Crystal; Space group; Method; Result
cupric selenide; F-43m; DFT-r2SCAN; conventional cell volume (8 atoms) 161.2 Å³
WTa2B6; R-3m; MS2; "cell volume (hexagonal axes) 242.1 Å³; number of formula units Z 3; volume per atom 8.968 Å³"
GeNb2Te4; P2_1/c; r2SCAN+rVV10; volume of the unit cell (Z = 4) 740.0 Å³
LiSi8; P-6m2; DFT-r2SCAN; unit cell volume (9 atoms) 166.3 Å³
ordered RhIn0.5Ga0.5; Fm-3m; r2SCAN+rVV10; "volume of the unit cell (16 atoms) 238.2 Å³; volume per atom 14.89 Å³"
tin hexaselenohypodiphosphate; P2_1/c; DFT-HSE06; unit cell volume (20 atoms) 540.0 Å³
YSi2; P6/mmm; DFT (LDA); volume of the conventional unit cell (3 atoms) 54.35 Å³
Co3BSn; Pm-3m; DFT-PBEsol; unit cell volume (5 atoms) 55.71 Å³